Calculated properties

Q: What does DFT (PBEsol) give for Ru2AuAl3 [P4/mmm]?
A: The unit cell volume is 83.57 Å³, the number of atoms in the cell is 6 and the volume per atom is 13.93 Å³.

Task: estimate the BEEF-vdW result for ErIrGe3 [I4mm].
Answer: unit cell volume 198.5 Å³ and number of atoms in the cell 10

Q: What does MACE-MPA-0 (machine-learned potential) give for AuZnAs [P4/nmm]?
A: The unit cell volume (Z = 2) is 120.9 Å³ and the volume per atom is 20.15 Å³.

Task: estimate the DFT (PBEsol) result for cubic MgIr₂Al [Fm-3m].
Answer: unit cell volume (16 atoms) 221.5 Å³

Task: estimate the hybrid DFT (HSE06) result for orthorhombic Ca₂CuO₃ [Immm].
Answer: unit cell volume (Z = 2) 149.7 Å³ and volume per atom 12.47 Å³

Task: estimate the DFT (PBEsol) result for MgSnFeF6 [C2].
Answer: unit cell volume (18 atoms) 252.8 Å³ and volume per atom 14.04 Å³

Task: estimate the PET-OMat-S (machine-learned potential) result for hexagonal Eu₆CdIn [P-6m2].
Answer: unit cell volume 277.6 Å³ and number of formula units Z 1

Task: estimate the DFT (r2SCAN) result for hexagonal Cr₅Si₃B [P6₃/mcm].
Answer: unit cell volume 198.9 Å³ and number of atoms in the cell 18

Q: What does revPBE give for cubic CoSb₃ [Im-3]?
A: The unit cell volume (32 atoms) is 770.2 Å³.

Q: What does DFT (r2SCAN) give for tetragonal GeSe₂ [P4₂/nmc]?
A: The unit cell volume (6 atoms) is 160.6 Å³ and the volume per atom is 26.77 Å³.

Q: What does GFN1-xTB (tight binding) give for rhombohedral Al₈P₇N [R3m]?
A: The unit cell volume (hexagonal axes, Z = 3) is 981.5 Å³ and the volume per atom is 20.45 Å³.

Q: What does r2SCAN+SOC give for Y3HfZn4 [P4/mmm]?
A: The unit cell volume (Z = 1) is 169.7 Å³.

Q: What does DFT (PBEsol) give for cubic LiScNiSn [F-43m]?
A: The unit cell volume (Z = 4) is 243.6 Å³.

Q: What does DFT (PBE) give for tetragonal La₂MgSn₂ [P4/mbm]?
A: The unit cell volume (10 atoms) is 303.9 Å³.

Q: What does EAM (force field) give for tetragonal Fe₅Pt₄Pd [P4/mmm]?
A: The unit cell volume (10 atoms) is 129.3 Å³ and the volume per atom is 12.93 Å³.

Task: estimate the r2SCAN+rVV10 result for MgBeTe2 [P-4m2].
Answer: unit cell volume 110.4 Å³ and number of atoms in the cell 4

Q: What does r2SCAN+rVV10 give for rhombohedral Rb₄Sc₃USe₈ [R-3m]?
A: The unit cell volume (hexagonal axes, Z = 3) is 1360 Å³.

Task: estimate the DFT (PBEsol) result for In5Sb3S3 [Pmm2].
Answer: unit cell volume 359.4 Å³ and number of atoms in the cell 11

Q: What does rev-vdW-DF2 give for 2H-AlN?
A: The unit cell volume (Z = 2) is 42.17 Å³.

Task: estimate the DFT (LDA) result for monoclinic HfSiC₂ [Cm].
Answer: unit cell volume 483.2 Å³ and number of atoms in the cell 40

Q: What does r2SCAN+rVV10 give for Cs3Ac3ThSe8 [R-3m]?
A: The unit cell volume (hexagonal axes) is 1794 Å³ and the number of atoms in the cell is 45.

Q: What does r2SCAN+rVV10 give for hexagonal GaS?
A: The unit cell volume (8 atoms) is 172.2 Å³ and the volume per atom is 21.53 Å³.

Q: What does DFT (r2SCAN) give for tetragonal V₂Mo [I4/mmm]?
A: The unit cell volume (6 atoms) is 83.69 Å³ and the volume per atom is 13.95 Å³.

Q: What does PET-MAD-S 1.6 (machine-learned potential) give for trigonal InGaPAs [P3m1]?
A: The unit cell volume is 97.12 Å³, the number of formula units Z is 1 and the volume per atom is 24.28 Å³.

Q: What does DFT (PBEsol) give for trigonal Al₄As₃Sb [P3m1]?
A: The unit cell volume is 195.5 Å³, the number of atoms in the cell is 8 and the volume per atom is 24.43 Å³.

Task: estimate the DFT (r2SCAN) result for K2NbO3(OH) [Cm].
Answer: unit cell volume (16 atoms) 215.8 Å³

Q: What does optB88-vdW give for rhombohedral Sn₇Si₅C₂ [R3m]?
A: The unit cell volume (hexagonal axes) is 1039 Å³, the number of formula units Z is 3 and the volume per atom is 24.73 Å³.

Task: estimate the PBE+D3(BJ) result for HfPtS4 [C2/m].
Answer: unit cell volume 240.8 Å³ and number of atoms in the cell 12

Task: estimate the DFT (r2SCAN) result for trigonal CSi₃ [P3m1].
Answer: unit cell volume 118.0 Å³ and number of atoms in the cell 8

Q: What does hybrid DFT (HSE06) give for Ta2NbPt3Al6 [Cmmm]?
A: The unit cell volume is 370.8 Å³, the number of atoms in the cell is 24 and the volume per atom is 15.45 Å³.

Q: What does DFT (r2SCAN) give for tetragonal Lu₂BiZrO₄ [P4/mmm]?
A: The unit cell volume is 125.9 Å³ and the number of atoms in the cell is 8.

Task: estimate the r2SCAN+rVV10 result for Ba2La4Sb3O2 [I4/mmm].
Answer: unit cell volume (22 atoms) 665.9 Å³